Crystal & Space group & System & Method & Remark & Result \\
\hline
Ni5Pt2Cu & I4/mmm & - & r2SCAN + SOC & - & magnetic polarization J (spin only) 0.51 T \\
TiNi5Ge & P4/mmm & - & DFT (r2SCAN) & - & intensity reflection coefficient at 450 nm 63 %; intensity reflection coefficient at 550 nm 68 %; intensity reflection coefficient at 633 nm 66 %; intensity reflection coefficient at 650 nm 66 % \\
Ba2AlMoO6 & I4/mmm & - & r2SCAN+U shifted to the HSE06 gap & - & ordinary refractive index at 589 nm 2.30; refractive index at 589 nm for light polarized along c 2.43 \\
Ta4NbW5 & P4/mmm & - & DFT (r2SCAN) & - & E_f -0.09 eV/atom \\
Mg4SnSi & R-3m & at 600 K & DFT (r2SCAN) & - & cubic force at classical thermal amplitudes (% of harmonic) 30; percent 4-phonon contribution to τ⁻¹ of heat-carrying phonons 10; percentage of lattice thermal conductivity from wave-like tunnelling 8 \\
CdHgSe2 & Cm & - & PET-MAD-S 1.6+D3(BJ) (machine-learned potential) & - & lowest zone-center optical phonon frequency (negative if imaginary) 22.27 1/cm \\
CaZnSi & P6_3/mmc & - & r2SCAN + SOC & The undoped crystal's own electrons and holes change the coefficient by 10 μV/K or more up to 10²⁰ per cm³ at 300 K, up to 10²⁰ at 600 K and up to 10²⁰ at 900 K, and the second set's often at heavier doping and lower temperature too. Those values, of which some even have their sign reversed, hang on the overlap, and on giving electrons and holes the same relaxation time. r2SCAN can close a real gap. HSE06 gives these bands no gap & ratio of electrical conductivity to relaxation time at 300 K without doping 48 ×10¹⁸ per Ω m s; ratio of electrical conductivity to relaxation time at 600 K without doping 53 ×10¹⁸ per Ω m s; ratio of electrical conductivity to relaxation time at 900 K without doping 61 ×10¹⁸ per Ω m s \\
PtTeIBr & P2_1/m & - & hybrid DFT (HSE06) & - & calculated band-gap energy 0.39 eV \\
SrY2BiSe6 & P2_1/c & - & DFT (r2SCAN) & - & E_f -1.64 eV/atom \\
MnCr2MoO8 & Cmmm & - & r2SCAN+U & - & shear modulus G 111 GPa; Young's modulus E 286 GPa; Poisson's ratio 0.29; mass density 5.29 g/cm^3; bulk modulus 228 GPa; universal anisotropy index A^U 2.1 \\
TaPd2Pt & I-4m2 & - & DFT (r2SCAN) & - & absorption cross section per unit volume of a small sphere in water from 400 to 700 nm 6.6 μm²/μm³; absorption cross section per unit volume of a small sphere in water from 700 to 1350 nm 3.0 μm²/μm³ \\
(010) Ba3GaS4Br surface & Pnma & Ba termination above S & r2SCAN+rVV10 & - & specific surface energy 0.54 J/m² \\
Sr2ZnBiP & P2_1/m & H interstitial & hybrid DFT (HSE06) & further charges may be stable & (+/-) level relative to the valence band maximum 0.10 eV; (+/-) level's depth below the conduction band minimum 0.74 eV \\
Tl2ReBr2Cl4 & I4/mmm & - & r2SCAN+rVV10 shifted to the HSE06 gap & - & absorption threshold for vertical transitions at α = 1 μm⁻¹ 2.92 eV; calculated energy difference ΔE (absorption onset minus band gap) 0.23 eV; absorption threshold for vertical transitions at α = 10 μm⁻¹ 2.99 eV; α_dir(589 nm) 0.00 per μm; ideal solar cell efficiency η (thickness L = 0.5 μm, direct absorption) 3.5 % \\
BaCdTiSe4 & P4/nbm & - & DFT (PBEsol) & - & E_f -1.20 eV/atom \\
YAg2Al2 & P4/nmm & - & DFT (r2SCAN) & - & real part of the dielectric function at 633 nm -5.3; ε2 at 633 nm 8.1 \\
GeSiO4 & Cmmm & - & vdW-DF & - & calculated band-gap energy 2.01 eV \\
(110) LaIr2 surface & Fd-3m & Ir termination above LaIr & DFT (r2SCAN) & - & work function 4.13 eV \\
RbLaSnS4 & P2_1/m & - & r2SCAN+rVV10 & - & E_f -1.49 eV/atom \\
Cs2(PF6)F2 & C2/m & - & DFT (r2SCAN) & - & energy above the convex hull 48 meV atom⁻¹; cohesive energy Ec 3.79 eV/atom; mass density 3.18 g/cm^3 \\
NaSrIrCl6 & P-31c & - & r2SCAN+rVV10 & - & V/N 25.3 A^3/atom \\
La3TiO4Cl5 & Pnma & - & r2SCAN shifted to the HSE06 gap & - & refractive index for 589 nm light polarised parallel to the a-axis 1.99; RI at 589 nm (along b) 2.05; refractive index at 589 nm for light polarized along c 2.00 \\
InBiTe2 & R-3m & - & hybrid DFT (HSE06) & doubtful: it includes the strain energy of another functional's geometry & E_f -0.28 eV/atom \\
CuAuMg6Zn4 & Imm2 & - & DFT (PBEsol) & - & DOS within ~0.4 eV of EF 0.257 states/eV per atom; highest zone-center phonon frequency of the computed cell 318.9 1/cm \\
C10H12N2O4S & P-1 & - & r2SCAN+rVV10 shifted to the HSE06 gap & - & n(589 nm) at 30° from the a axis 1.58; refractive index for 589 nm light polarised at an angle of 30° to the b-axis 1.93; index of refraction at 589 nm for light polarized 20° from the c-axis 2.06 \\
MnVSbO6 & Pbcn & - & hybrid DFT (HSE06) & - & size of the largest magnetic moment inside any manganese atomic sphere 4.17 μ_B; size of the largest magnetic moment inside any vanadium atomic sphere 0.17 μ_B \\
LiSnF3 & R3m & - & DFT (r2SCAN) & - & zz component of the Li electric-field-gradient tensor in its principal axis system 0.096 ×10²¹ V/m²; Li-site field-gradient asymmetry parameter 0.00; magnitude of the Li quadrupole coupling constant 0.093 MHz; highest Li NQR frequency 0.046 MHz; zz component of the Sn electric-field-gradient tensor in its principal axis system -25.6 ×10²¹ V/m²; Sn-site field-gradient asymmetry parameter 0.00 \\
Ba7Cl2F12 & P-6 & electrons & HSE06 + SOC & - & Seebeck coefficient S at T = 600 K and doping concentration 1e+18 cm⁻³ -526 μV/K; Seebeck coefficient S at T = 600 K and doping concentration 1e+19 cm⁻³ -330 μV/K; Seebeck coefficient S at T = 600 K and doping concentration 1e+20 cm⁻³ -149 μV/K; Seebeck coefficient S at T = 600 K and doping concentration 1e+21 cm⁻³ -25 μV/K \\
leonardsenite (MgAlF5·2H2O) & - & - & DFT (r2SCAN) & - & average frequency weighted by the Mg partial VDOS 338 1/cm; average frequency weighted by the Al partial VDOS 459 1/cm; average frequency weighted by the O partial VDOS 399 1/cm; average frequency weighted by the H partial VDOS 1682 1/cm; average frequency weighted by the F partial VDOS 331 1/cm \\
Mg2MnPd4Sb & R-3m & - & DFT (r2SCAN) & - & normalized volume derivative of the magnetic moment, (V/M)(dM/dV) 0.18; bulk modulus 119 GPa \\
AlMoO3 & P2_1/m & - & r2SCAN+U & - & Al–O nearest-neighbor distance 1.74 Å; Mo–O nearest-neighbor distance 2.11 Å \\
NiAs-type CuSn & P63/mmc & - & PBEsol + SOC & - & unscreened plasma energy ħω_pl 8.1 eV; rms Fermi velocity 1.20 ×10⁶ m/s; ω_log 11 meV; ħω̄_2 14 meV; product λ⟨ω²⟩ of electron-phonon coupling strength and mean-square phonon energy 60 meV²; energy below which phonons contribute 50% of the EPC constant λ 12 meV \\